DFT results

* orthorhombic ZnSiSbAs [I2<sub>1</sub>2<sub>1</sub>2<sub>1</sub>, No. 24]: HSE06 computed band-gap energy 1.05 eV
* YVO4 [I41/amd]: HSE06 computed band-gap energy 4.45 eV; vs experimental value: optical gap = 4.0 eV (approximate absorption edge)